Computed values

## hexagonal YScO3 (space group P6_3/mmc, no. 194)
MACE-MPA-0 (machine-learned potential) results
conventional cell volume (Z = 2): 138.6 Å³
volume per atom: 13.86 Å³

## Cu2CdSiTe2S2 (space group C2)
r2SCAN results
conventional cell volume (16 atoms): 371.2 Å³

## hexagonal Nb4AuSnC2 (space group P-6m2, no. 187)
r2SCAN results
conventional cell volume (Z = 1): 123.5 Å³

## rhombohedral Cd2Sn2S3Se (space group R3m, no. 160)
HSE06 results
conventional cell volume (hexagonal axes, 24 atoms): 553.5 Å³
volume per atom: 23.06 Å³

## Li2PdI6 (space group P-31m)
rev-vdW-DF2 results
conventional cell volume: 299.2 Å³
number of formula units Z: 1

## rhombohedral ScGaAl2O6 (space group R-3, no. 148)
r2SCAN results
conventional cell volume (hexagonal axes, 60 atoms): 572.4 Å³

## rhombohedral Sr2AsCl (space group R-3m, no. 166)
PBEsol results
conventional cell volume (hexagonal axes): 362.3 Å³
number of formula units Z: 3
volume per atom: 30.19 Å³

## tetragonal NaBS2O8 (space group I-4, no. 82)
r2SCAN results
conventional cell volume (Z = 2): 275.0 Å³

## monoclinic MgCd3S2Te2 (space group Pm, no. 6)
r2SCAN results
conventional cell volume (8 atoms): 235.6 Å³

## hexagonal In2TeSe (space group P-6m2, no. 187)
r2SCAN results
conventional cell volume: 271.8 Å³
number of atoms in the cell: 8

## KLiZnO2 (space group P3m1)
LAK results
conventional cell volume (5 atoms): 64.11 Å³

## monoclinic PtCu3 (space group C2/m, no. 12)
PBEsol results
conventional cell volume: 98.90 Å³
number of formula units Z: 2

## CrFeCo4Al2 (space group R-3m)
HSE06 results
conventional cell volume (hexagonal axes, 24 atoms): 284.6 Å³

## BaNbP2 (space group R-3m)
r2SCAN results
conventional cell volume (hexagonal axes): 271.0 Å³
number of atoms in the cell: 12

## Mg6SiSn2 (space group Immm)
PBE results
conventional cell volume: 442.9 Å³
number of formula units Z: 2
volume per atom: 24.61 Å³

## orthorhombic Y4O5 (space group Pbca, no. 61)
r2SCAN+rVV10 results
conventional cell volume (Z = 8): 1203 Å³

## monoclinic CaBi2F8 (space group C2/m, no. 12)
r2SCAN results
conventional cell volume (22 atoms): 302.7 Å³

## tetragonal Au2AgIn (space group I4/mmm, no. 139)
optB88-vdW results
conventional cell volume (Z = 2): 151.6 Å³
volume per atom: 18.95 Å³

## Sn2AsSe2 (space group C2/m)
rev-vdW-DF2 results
conventional cell volume: 254.5 Å³
number of atoms in the cell: 10

## tetragonal Fe3Co2 (space group I4/mmm, no. 139)
PBEsol results
conventional cell volume: 110.2 Å³
number of formula units Z: 2

## hexagonal Pt3Cu (space group P-6m2, no. 187)
PBEsol results
conventional cell volume: 57.18 Å³
number of atoms in the cell: 4

## half-Heusler ZrPdSn
r2SCANh results
conventional cell volume (12 atoms): 255.1 Å³

## orthorhombic YFe2BGe (space group Cmcm, no. 63)
PBE results
conventional cell volume (Z = 4): 287.0 Å³
volume per atom: 14.35 Å³

## orthorhombic Cu2SnTe3 (space group Imm2, no. 44)
SevenNet-l3i5 (machine-learned potential) results
conventional cell volume: 352.5 Å³
number of formula units Z: 2
volume per atom: 29.38 Å³